Calculations on RbCoO2 (space group I-42d) with HSE06 hybrid DFT yield a unit cell volume (16 atoms) of 260.3 Å³ and a volume per atom of 16.27 Å³.
With DFT (PBEsol), we obtain for LaGaH4F2 (space group I4/mmm) a unit cell volume (Z = 2) of 273.9 Å³ and a volume per atom of 17.12 Å³.